First-principles data

r2SCAN with spin–orbit coupling predicts that electrons in SrAg2SiSe4 (I222) (remark: The undoped crystal's own electrons and holes change the coefficient by 10 μV/K or more up to 10¹⁸ per cm³ at 900 K, and the second set's often at heavier doping and lower temperature too. Those values hang on the gap, and on giving electrons and holes the same relaxation time. r2SCAN usually makes a gap too narrow. HSE06 gives these bands a gap of 0.97 eV) has a Seebeck coefficient at 300 K and a carrier concentration of 1e+18 cm⁻³ of -310 μV/K, a Seebeck coefficient at 300 K and a carrier concentration of 1e+19 cm⁻³ of -134 μV/K and a Seebeck coefficient at 300 K and a carrier concentration of 1e+20 cm⁻³ of -38 μV/K.